Computed values

compound  symmetry  method  σ_abs at the first O K-edge XAS peak (BSE) [Mb]
strontium bismuth oxide (SrBi2O6)  No. 162  the Bethe-Salpeter equation for an X-ray absorption spectrum (on r²SCAN's bands)  2.59